Computed values

Formula, Symmetry, System, Method, Remark, Result, experimental value
trigonal calcium silver telluride CaAg2Te2, "P-3m1, no. 164", -, DFT-PBEsol, doubtful: two programs disagree under PBEsol, linear thermal expansion coefficient parallel to the c axis at room temperature 2.183 10⁻⁶/K, -
monoclinic platinum silicide Pt3Si4, "C2/m, no. 12", -, DFT-r2SCAN, -, Pt 5d PDOS at EF (states/eV/Pt atom) 0.19; Si 3p PDOS at EF (states/eV/Si atom) 0.26, -
orthorhombic copper germanate, -, "substitutional Te impurity at the Cu site, 1 out of 8", PET-OMat-S+D3(BJ) (machine-learned potential), not the ground state, ΔE_sub 0.93 eV, -
orthorhombic Sc2MgIr2 intermetallic, "Immm, no. 71", -, DFT-r2SCAN, -, unscreened free-electron (Drude) plasma energy 3.95 eV; minimum unscreened plasma energy over polarizations 3.40 eV; energy of the lowest-lying plasmon 10.95 eV; total solar absorptance of an opaque surface 46 %; visible light transmittance of a 10 nm film 27 %; bandwidth of hyperbolic dispersion 0.00 eV, -
cubic boron arsenide, "F-43m, no. 216", complex formed by a substitutional Si impurity at the B site and a B vacancy defect, DFT-HSE06, -, "binding energy of the complex for p-type limit, EF = Ev (energy released on pairing) 0.27 eV; binding energy of the complex for EF = Ev + Eg/2 (energy released on pairing) 1.00 eV; binding energy of the complex for n-type limit, EF = Ec (energy released on pairing) 1.61 eV; binding energy of the complex for neutral pair from neutral constituents (energy released on pairing) 1.98 eV", -
Fm-3m Li2Se(111)/Fd-3m Si(111), -, -, r2SCAN+rVV10 with HSE06 band edges, -, valence band step from Si to Li2Se -2.08 eV; conduction band step from Si to Li2Se 0.478 eV, -
orthorhombic AlB4N5, "Imm2, no. 44", "substitutional As impurity at the N site (next to 3 B), 1 out of 25", DFT-HSE06, -, calculated largest gap near EF 3.856 eV; calculated gap between the highest occupied and lowest unoccupied levels 3.856 eV, -
Cd2ZnTe2Se, Cmc21, at 300 K, r2SCAN+rVV10, -, lattice thermal conductivity 3.5 W/mK; lattice contribution to thermal conductivity in the isotopically pure limit 3.5 W/mK; lattice thermal conductivity at a grain size of 100 nm 1.7 W/mK; lattice thermal diffusivity 2.6 mm²/s; isochoric heat capacity per unit volume 1.33 MJ/(m³ K); anharmonic phonon linewidth as a percentage of phonon frequency (weighted by heat capacity) 2.1, -
orthorhombic Ca4CuGa3 intermetallic, "Pmm2, no. 25", -, DFT-r2SCAN, -, reflectance at a wavelength of 450 nm 51 %; reflectance at a wavelength of 550 nm 55 %; reflectance at a wavelength of 633 nm 62 %; reflectance at a wavelength of 650 nm 63 %, -
monoclinic lanthanum dysprosium sulfide LaDy3S6, "P21/m, no. 11", evaluated at temperature T = 300 K, DFT-r2SCAN, -, κph ∥ a 2.5 W/mK; κ_lat (b axis) 4.2 W/mK; c-axis lattice thermal conductivity 3.3 W/mK, -
FeSi-type RuSi, P213, "Pd substituting for Si, 1 in 16", DFT-r2SCAN, -, calculated gap between the highest occupied and lowest unoccupied levels 0.000 eV, -
trigonal ytterbium zinc antimonide YbZn2Sb2, "P-3m1, no. 164", -, r2SCAN+rVV10, -, mean net atomic charge of Yb from Bader analysis 1.40 e; mean net atomic charge of Zn from Bader analysis 0.36 e; mean net atomic charge of Sb from Bader analysis -1.06 e, -
tetragonal MgTiPt14 intermetallic, "P4/mmm, no. 123", -, DFT-r2SCAN, -, mean interband ε″ (800–2500 nm) 67, -
tetragonal barium magnesium silicide BaMg2Si2, "P4/nmm, no. 129", -, DFT-r2SCAN, -, imaginary dielectric function ε2 (interband only) at 3 eV 16; imaginary dielectric function ε2 (interband only) at 5 eV 6.3, -
trigonal AsSeCl, "P3m1, no. 156", at 2 gigapascals, GLLB-SC, -, calculated band gap 1.81 eV, -
tetragonal Pt8Cu2ZnHg intermetallic, "I4/mmm, no. 139", -, DFT-HSE06, -, electronic DOS in a window of about ±0.4 eV centered on the Fermi energy 0.566 states/eV per atom, -
monoclinic sodium lead yttrium bromide NaPb2YBr8, "P2/m, no. 10", -, r2SCAN+rVV10, -, average Bader volume of Na 9.8 Å^3; average Bader volume of Pb 25.3 Å^3; average Bader volume of Y 14.9 Å^3; average Bader volume of Br 40.8 Å^3, -
cubic KNa2Bi intermetallic, "Fm-3m, no. 225", -, DFT-HSE06, -, calculated lowest direct bandgap 0.54 eV; calculated band gap with SOC 0.00 eV, -
SnPtS2Te2, Imm2, "(110) surface, 10.8 Å film", r2SCAN+SOC, -, calculated band gap 0.29 eV, -
Sc2Ru3Al2, C2/m, -, DFT-r2SCAN, -, imaginary dielectric function ε2 (interband only) at 3 eV 14; imaginary dielectric function ε2 (interband only) at 5 eV 12, -
monoclinic RhPoBr, "C2/m, no. 12", -, r2SCAN+rVV10, -, effective mass of electrons in the layer plane 0.36 m_e; electron effective mass mn* (density of states) 1.0 m_e; Nc at room temperature 2.6e+19 cm^-3; splitting between the lowest and second-lowest conduction bands 0.37 eV; mh* 0.99 m_e; effective hole mass in the layer plane 1.4 m_e, -
chalcopyrite zinc germanium nitride, -, -, DD-RSH-CAM with spin-orbit coupling, -, calculated excess of the smallest direct bandgap over the fundamental bandgap at the DD-RSH-CAM level 0.00 eV, -
Al5AsSb4, R3m, -, DFT-PBEsol, -, hole eff. mass (directional harmonic avg.) 0.185 m_e; isotropic shear modulus μ (Hill approximation) 30.29 GPa; Young's modulus E in the Hill approximation 77.05 GPa; elastic constant C11 101.4 GPa; elastic constant C12 35.61 GPa, -
La2Pt3Sb, Fmmm, -, DFT-r2SCAN, -, principal component of the electric field gradient at the antimony site -14.7 ×10²¹ V/m²; EFG asymmetry parameter η at the Sb site 0.06; Sb quadrupolar coupling constant CQ (absolute value) 193 MHz; highest Sb NQR frequency 57.8 MHz, -
trigonal cesium lutetium zinc fluoride CsLuZnF6, "P312, no. 149", in the CsScZnF6 lattice, DD-r2SCANH, -, calculated band gap 11.22 eV, -
rhombohedral arsenic telluride, -, +0.75% (0001) biaxial strain, HSE12, -, calculated minimum direct energy gap 0.471 eV, unstrained As2Te3 (C2/m): band gap = 1.0 eV (298 K)
triclinic silver copper palladium bromide Ag2CuPdBr6, "P1, no. 1", -, DFT-HSE06, -, calculated band gap 1.41 eV, -
rhombohedral thorium iron hydride ThFeH6, "R-3m, no. 166", -, DFT-r2SCAN, has imaginary modes; without LO-TO splitting, highest optical phonon frequency at Γ 1936 cm-1, -
monoclinic TaW3 intermetallic, "P2/m, no. 10", -, DFT-r2SCAN, -, ħω_max 28 meV, -
tetragonal Sc6MgAl2 intermetallic, "P42/mnm, no. 136", -, DFT-r2SCAN, -, mean net atomic charge of Sc from Bader analysis 0.87 e; mean net atomic charge of Mg from Bader analysis -0.03 e; mean net atomic charge of Al from Bader analysis -2.43 e, -
F-43m ThNiSn(100) covered by Ccce AuSn4(010), -, -, r2SCAN+rVV10 with HSE06 band edges, this method failed a lab check: a barrier's change between two metals on one substrate, φBn -0.177 eV; φBp 0.409 eV, -
tetragonal MgTl2GeSe4, "I-42m, no. 121", -, r2SCAN+rVV10, -, E_form -0.70 eV per atom, -